Computed values

| Crystal | Space group | Theory | Result |
|---|---|---|---|
| Ga4IrRh2La | R-3m, no. 166 | DFT-r2SCAN | atomic volume 17.4 A^3/atom |
| Ba2ScInO6 | Fm-3m | DFT-r2SCAN | partial DOS of Ba 5d states at EF per eV and Ba atom 0.055; partial DOS of Sc 3d states at EF per eV and Sc atom 0.043; partial DOS of In 5s states at EF per eV and In atom 0.003; partial DOS of In 5p states at EF per eV and In atom 0.019; partial DOS of O 2p states at EF per eV and O atom 0.95 |